compound & space group & functional & volume of the unit cell [Å³] & number of formula units Z \\
\hline
GaAl₂BN₄ & Pmm2, #25 & LDA & 73.62 & 1 \\